First-principles data

SiC in P-6m2 by DFT (PBEsol) → conventional cell volume 43.59 Å³, number of formula units Z 2
R8 silicon in R3̄, rhombohedral by DFT (PBEsol) → volume of the unit cell (hexagonal axes, 24 atoms) 432.7 Å³, volume per atom 18.03 Å³
AlGaTe2 in P4/mmm by PET-MAD-S 1.6 (machine-learned potential) → cell volume 99.18 Å³, number of formula units Z 1, volume per atom 24.80 Å³
Hf₃Zr₅N₈ in P3m1, trigonal by r2SCAN meta-GGA → volume of the unit cell 189.7 Å³, number of formula units Z 1, volume per atom 11.86 Å³
AgBr in P4/nmm by vdW-DF-cx → volume of the conventional unit cell (4 atoms) 94.32 Å³
CrSn₂ in Fddd, orthorhombic by DFT (PBE) (remark: not the ground state) → volume of the unit cell (Z = 16) 953.5 Å³
Bi₂Sn₂Te₅ in P3̄m1, trigonal by rev-vdW-DF2 → unit cell volume 302.7 Å³, number of formula units Z 1
PtIrCu₂Al₆ in Cm, monoclinic by SevenNet-l3i5 (machine-learned potential) → volume of the conventional unit cell (Z = 2) 311.0 Å³